## HfPd₂Zn₃ (space group P4mm)
r2SCAN meta-GGA results
resistivity–mean free path product along the worst axis: 20.7 ×10⁻¹⁶ Ω m²
spin polarisation of the current: -14 %

## Cu₅Si (space group Cmmm)
r2SCAN meta-GGA results
resistivity–mean free path product along the worst axis: 8.89 ×10⁻¹⁶ Ω m²

## ordered HfTa₀.₅Nb₂.₅ (space group I4/mmm)
r2SCAN meta-GGA results
resistivity–mean free path product along the worst axis: 10.3 ×10⁻¹⁶ Ω m²

## Ga₃Hf₄Rh (space group Pmm2)
r2SCAN meta-GGA results
resistivity–mean free path product along the worst axis: 41.1 ×10⁻¹⁶ Ω m²

## Fe₂IrNi₂ (space group C2/m)
r2SCAN meta-GGA results
resistivity–mean free path product along the worst axis: 14.9 ×10⁻¹⁶ Ω m²
spin polarisation of the current: 54 %

## Na2Cu2S3 (space group C2/m)
r2SCAN meta-GGA results
resistivity–mean free path product along the worst axis: 78.7 ×10⁻¹⁶ Ω m²

## CuGe₄NiSr₂ (space group Amm2)
r2SCAN meta-GGA results
resistivity–mean free path product along the worst axis: 29.9 ×10⁻¹⁶ Ω m²

## Ni₈PdSc₃ (space group R3m)
r2SCAN meta-GGA results
resistivity–mean free path product along the worst axis: 17.7 ×10⁻¹⁶ Ω m²
spin polarisation of the current: 8 %

## CrPt₂Zn (space group I4/mmm)
r2SCAN meta-GGA results
resistivity–mean free path product along the worst axis: 24.9 ×10⁻¹⁶ Ω m²

## AgAs₃Pt₄Sr₂ (space group P4̄m2)
r2SCAN meta-GGA results
resistivity–mean free path product along the worst axis: 23.5 ×10⁻¹⁶ Ω m²

## MgRuSi (space group I4mm)
r2SCAN meta-GGA results
resistivity–mean free path product along the worst axis: 131 ×10⁻¹⁶ Ω m²

## ω-Zr (space group P6/mmm)
r2SCAN meta-GGA results
resistivity–mean free path product along the worst axis: 14.3 ×10⁻¹⁶ Ω m²

## AcAg₄Cd₂ (space group I4/mmm)
r2SCAN meta-GGA results
resistivity–mean free path product along the worst axis: 15.4 ×10⁻¹⁶ Ω m²

## Ca5In4Sb5 (space group P4nc)
r²SCAN+rVV10 results
resistivity–mean free path product along the worst axis: 53.1 ×10⁻¹⁶ Ω m²

## IrRh₂S₆ (space group C2/m)
r2SCAN meta-GGA results
resistivity–mean free path product along the worst axis: 75.6 ×10⁻¹⁶ Ω m²

## La₃Sn₂ (space group P4/mbm)
r2SCAN meta-GGA results
resistivity–mean free path product along the worst axis: 82.4 ×10⁻¹⁶ Ω m²
spin polarisation of the current: 31 %